Simulation summary

Fe12V5O26(PO4) (space group C2) / r2SCAN+U / energy above competing phases 47 meV/atom
Ir2Mg4Sr (space group P42/mnm, no. 136) / r²SCAN / field gradient Vzz (Sr) 2.82 ×10²¹ V/m² / field gradient's asymmetry (Sr) 0.19 / quadrupole coupling size (Sr) 20.8 MHz / highest NQR line (Sr) 3.46 MHz / field gradient Vzz (Mg) 1.93 ×10²¹ V/m² / field gradient's asymmetry (Mg) 0.36
Ga4Ca (space group I4/mmm, no. 139) / LDA / density of states within about 0.2 eV of the Fermi level 0.211 states/eV per atom
PtBaAs2 (space group P2/m, no. 10) / r2SCAN+rVV10 / electrons per atom (filled shells, Ba 5p) 6.0 / band centre from the Fermi level (filled shells, Ba 5p) -13.87 eV / electrons per atom (filled shells, Pt 5d) 9.0 / band centre from the Fermi level (filled shells, Pt 5d) -3.77 eV / electrons per atom (filled shells, As 4s) 1.7 / band centre from the Fermi level (filled shells, As 4s) -11.29 eV
RuMo3V2 (space group I41/amd, no. 141) / r²SCAN / elastic constant (C11) 407 GPa / elastic constant (C12) 218 GPa / elastic constant (C13) 156 GPa / elastic constant (C33) 462 GPa / elastic constant (C44) 95.3 GPa / elastic constant (C66) 148 GPa
TiV2Fe3 (space group P4/mmm) / r²SCAN / wavelength (dip in reflectance) 510 nm / reflectance (dip in reflectance) 47 %
rhombohedral IrF3(0001) grown on rhombohedral Ga2O3(0001), fit 2 / r2SCAN+rVV10 with HSE06 band edges / valence offset (film less substrate) 2.07 eV / conduction offset (film less substrate) 0.662 eV
ZnRuNiTa (space group F-43m, no. 216) / r²SCAN / interband ε2 (3 eV) 17 / interband ε2 (5 eV) 10
FeBAs2O6 (space group C2/c) / r2SCAN+U+rVV10 / field gradient Vzz (Fe) 7.75 ×10²¹ V/m² / field gradient's asymmetry (Fe) 0.92 / field gradient Vzz (B) -0.44 ×10²¹ V/m² / field gradient's asymmetry (B) 0.45 / quadrupole coupling size (B) 0.436 MHz / highest NQR line (B) 0.225 MHz
BaBiNbO6 (space group P-31c) / r2SCAN shifted to the HSE06 gap / refractive index at 589 nm (across c) 2.23 / refractive index at 589 nm (along c) 2.00
In3Sc2Y3N8 (space group Cm, no. 8) / SCAN+rVV10 / computed widest gap near the Fermi level 1.422 eV / computed gap between filled and empty levels 1.422 eV
CuCd7 (space group Cmmm, no. 65) / HISS / density of states within about 0.2 eV of the Fermi level 0.261 states/eV per atom
CaAl2Si2-type BaCd2As2 (space group P-3m1) / r2SCAN and r2SCAN+rVV10 / static dielectric constant 20.2
wurtzite AlN (space group P63mc), C on N's site next to O on N's site / HSE06 / transition level above valence band (+2/+1) 0.22 eV / transition level below conduction band (+2/+1) 5.38 eV / transition level above valence band (+1/0) 1.14 eV / transition level below conduction band (+1/0) 4.46 eV / transition level above valence band (0/-2) 5.56 eV / transition level below conduction band (0/-2) 0.03 eV
Mg12Zn2In5 (space group C2/m) / r²SCAN / volume 22.3 Å³ per atom
ordered Cd0.25Zn0.75O (space group P3m1, no. 156) / r²SCAN / electron effective mass 0.16 electron masses